Calculated properties

With MS2, we obtain for Nb2In [I4/mmm] a cell volume V of 113.8 Å³ and a number of atoms in the cell of 6.
Calculations on ZrTi3N2 [Imma] with DFT (PBEsol) yield a unit-cell volume of 311.3 Å³ and a number of atoms in the cell of 24.
With r2SCAN+rVV10, we obtain for PbSc2S4 [R-3m] a cell volume V (hexagonal axes, Z = 3) of 476.3 Å³.
With rVV10, we obtain for 3R-niobium disulfide [R3m] a unit-cell volume (hexagonal axes, Z = 3) of 180.2 Å³ and a volume per atom of 20.02 Å³.